Calculated properties

Formula; Space group; Functional; Result
tetragonal LiZn₂InO₄; I4̄2m, No. 121; r²SCAN; "volume of the conventional unit cell (Z = 2) 196.0 Å³; volume per atom 12.25 Å³"
tetragonal RhPd₃; I4/mmm, No. 139; MACE-MPA-0 (machine-learned potential); cell volume (Z = 2) 120.6 Å³
monoclinic Sc₃AlN₄; C2/m, No. 12; r²SCAN; "unit cell volume 171.4 Å³; number of atoms in the cell 16"
CdSiO3; P21/c; PET-OMat-S+D3(BJ) (machine-learned potential); "cell volume (60 atoms) 778.3 Å³; volume per atom 12.97 Å³"
Zn2Al7; P-31m; r²SCAN; unit cell volume (9 atoms) 141.4 Å³
orthorhombic Na₂SiO₃; Cmc2₁, No. 36; revTPSS; "conventional cell volume 314.4 Å³; number of formula units Z 4"
hcp Pb; P63/mmc; PET-OMat-S (machine-learned potential); "unit cell volume 64.89 Å³; number of atoms in the cell 2"
InGa2AlP4; Pm; LDA; "cell volume V 168.2 Å³; number of formula units Z 1"
hexagonal close-packed Ti; -; GGA-PBE; unit cell volume (2 atoms) 34.72 Å³
monoclinic Cu₅Si₂S₇; C2, No. 5; r²SCAN; volume of the conventional unit cell (28 atoms) 488.0 Å³
monoclinic Ti₂SnO₆; C2, No. 5; PET-OMat-S (machine-learned potential); "conventional cell volume (18 atoms) 360.0 Å³; volume per atom 20.00 Å³"
orthorhombic AgIrF₇; Pnma, No. 62; r²SCAN; "volume of the conventional unit cell (Z = 4) 580.3 Å³; volume per atom 16.12 Å³"